DFT results

We ran r2SCAN meta-GGA on Ti5AgSb3 [P63/mcm] and found that its elastic stiffness constant C11 is 210 GPa, its elastic stiffness constant C12 is 90.6 GPa, its elastic stiffness constant C13 is 49.0 GPa, its elastic stiffness constant C33 is 210 GPa and its elastic stiffness constant C44 is 51.4 GPa. When Ba4Ru3TaO12 [R-3m] is calculated with r2SCAN meta-GGA, the net magnetic moment μ is 0.00 μ_B/atom. We ran r2SCAN meta-GGA on P2Se2O9 [Cc] and found that its electron band mass is 8.90 m₀. When Pb5Se3Te2 [Immm] (at 2 GPa) is calculated with GFN1-xTB (tight binding), the atomic volume is 27.0 Å3/atom. When YBi3O6 [R3] is calculated with HSE06 hybrid DFT, the calculated smallest direct gap is 3.69 eV. When LiCu2Au8 [C2/m] is calculated with r2SCAN+rVV10, the E_form is -0.13 eV atom⁻¹. We ran r2SCAN meta-GGA on RbCr3S3 [P63/m] (at 600 K) and found that its 3rd-order/2nd-order force ratio in percent for thermal displacements with classical statistics is 29, its 4ph percentage of the scattering rate of heat-carrying modes is 23 and its coherences' conductivity κC as a percentage of total lattice thermal conductivity is 8. When ordered CaCuP0.5As0.5 [P-6m2] is calculated with HISS, the atomic volume is 19.3 Å3/atom. When the (10-1) surface of Cr3Rh7 [C2/m] is calculated with r2SCAN meta-GGA, the surface energy is 2.63 J m⁻². When Tl2YInBr6 [R3] is calculated with HSE06 hybrid DFT, the calculated bandgap energy is 3.37 eV. We ran AM05 on hexagonal close-packed titanium (-2.4% biaxial strain in the (10-10) plane) and found that its lowest optical phonon frequency at Γ (imaginary shown as negative) is 125.4 cm⁻¹. When MnCo5P [P4/mmm] is calculated with MACE-MPA-0 (machine-learned potential), the atomic volume is 11.2 Å3/atom. We ran AMSET (r2SCAN's bands fitted to HSE06's, with spin-orbit coupling) on PbGaSbO6 [P42nm] (temperature: 300, bands: hse06, carriers: electrons, doping: 19) and found that its AMSET thermopower at n = 10¹⁹ cm⁻³ and T = 300 K is -100 μV K⁻¹, its n-type PF_max at room temperature calculated with AMSET is 3.8 μW/(cm K²), its maximum n-type power factor along the best axis at room temperature (AMSET) is 4.3 μW/(cm K²), its AMSET n-type PF_best/PF_worst at room temperature and the optimal doping for the best axis is 1.2 and its peak n-type ZT at room temperature with an assumed lattice thermal conductivity is 0.10. We ran BEEF-vdW on ThCuPO(100) surface [P4/nmm] (5.8 Å film) (remark: doubtful: it includes the strain energy of another functional's geometry) and found that its surface energy is 1.54 J m⁻². We ran EAM (force field) on Fe3Pd5(110) surface [P4/mmm] (7.6 Å film) and found that its surface energy is 1.70 J m⁻². We ran HISS on BaCuAs(110) surface [I41md] (6.2 Å film) and found that its surface electron affinity χ is 2.30 eV. We ran PBEsol+DMFT on TaCo3S4 [P-43m] (remark: not the ground state) and found that its largest long-lived d-shell local moment in the paramagnetic state is 1.443 μ_B and its largest unscreened (instantaneous) d-shell local moment is 1.828 μ_B. We ran r2SCAN meta-GGA on ordered Ta0.5Nb2.5Sb [P-4m2] and found that its E_form is -0.33 eV atom⁻¹. We ran r2SCAN+U+rVV10 shifted to the HSE06 gap on YMnCl6 [C2] and found that its calculated excess of the optical onset over the energy gap is 0.18 eV, its direct-transition absorption onset at α = 10 × 10⁴ cm⁻¹ is 2.59 eV, its direct absorption coefficient at 589 nm is 0.00 per μm and its ideal solar conversion efficiency of a 0.5 micron thick PV cell without phonon-assisted absorption is 18.3 %. When Ca(100) (Fm-3m) deposited on CuPN2(110) (I-42d), coincidence cell 2 is calculated with r2SCAN+rVV10 with HSE06 band edges (remark: this method failed a lab check: a barrier's change between two metals on one substrate), the n-SBH is 2.12 eV and the p-SBH is 1.17 eV. We ran r2SCAN meta-GGA on PuClF2 [Cmcm] and found that its calculated smallest direct gap is 0.73 eV and its calculated energy gap including spin-orbit interaction is 0.56 eV. When an yttrium dopant on a cadmium site (Y_Cd) in CdPdF6 [R-3] is calculated with r2SCAN with HSE06 band edges (remark: further charges may be stable), the full width at half maximum of the emission band at room temperature for hole capture at charge 0 is 0.61 eV. We ran HSE06 hybrid DFT on Au3Ag2 [C2/m] (at 8 GPa) and found that its electronic DOS in a window of about ±0.2 eV centered on the Fermi energy is 0.209 states/eV per atom. We ran r2SCAN meta-GGA on MgNi3N [Pm-3m] and found that its E_form is -0.20 eV atom⁻¹. We ran r2SCAN meta-GGA on LiMg2ScS4 [P2/m] and found that its hole effective mass at 10° from [101] is 0.72 m₀, its hole effective mass at 10° from [10−1] is 1.0 m₀ and its effective hole mass parallel to b is 1.4 m₀. When Be2Te7Cl6 [Pnnm] is calculated with r2SCAN+rVV10, the B/G is 2.65, the longitudinal speed of sound is 2.79 km s⁻¹, the speed of sound (transverse waves) is 1.40 km s⁻¹, the average sound speed v_avg is 1.57 km s⁻¹, the θD is 152 K and the amorphous limit of the lattice thermal conductivity is 0.33 W m⁻¹ K⁻¹. When K2HI2O6Cl [Pca21] is calculated with r2SCAN meta-GGA, the valence-band separation Ev1 − Ev2 is 0.00 eV. When CuSeCl [Cmce] is calculated with r2SCAN+rVV10 shifted to the HSE06 gap, the direct-transition absorption onset at α = 10 × 10⁴ cm⁻¹ is 1.16 eV and the ideal solar conversion efficiency of a 0.5 micron thick PV cell without phonon-assisted absorption is 30.3 %. We ran HSE06 hybrid DFT on a fluorine dopant on an oxygen site (F_O) in SrZn2(AsO4)2 [P21/c] (site 4e at 0.42 0.21 0.57) and found that its (+/-) defect level above the top of the valence band is 3.40 eV and its (+/-) defect level below the bottom of the conduction band is 1.68 eV. When Zn2GaV3O8 [R-3] is calculated with r2SCAN+U, the net magnetic moment μ is 0.00 μ_B/atom. We ran r2SCAN meta-GGA on strontium tin oxide [R-3c] (remark: has imaginary modes) and found that its highest phonon frequency ω_max is 767 cm⁻¹. We ran r2SCAN meta-GGA on LaCu8Al4 [I4/mmm] and found that its La 5d orbital occupancy per atom is 2.6, its La 5d-band center vs. EF (occupied states) is -2.39 eV, its La 4f orbital occupancy per atom is 0.2, its La 4f-band center vs. EF (occupied states) is -2.32 eV, its Cu 3d orbital occupancy per atom is 9.7 and its Cu 3d-band center vs. EF (occupied states) is -3.25 eV.